| Crystal | Symmetry | Method | Color coordinate L* | a* (CIELAB colour) | b* value | C*ab |
|---|---|---|---|---|---|---|
| AlMgSr2 | Fm-3m, no. 225 | r2SCAN meta-GGA | 85 | -7 | 1 | 7 |
| Al7Au3Tb | R-3c, no. 167 | r2SCAN meta-GGA | 81 | 0.00 | 1 | 1 |
| Rh3Mg5 | Cmmm, no. 65 | r2SCAN meta-GGA | 82 | 0.00 | 9 | 9 |
| Ni4YP3 | P4/mmm, no. 123 | r2SCAN meta-GGA | 73 | -1 | 5 | 5 |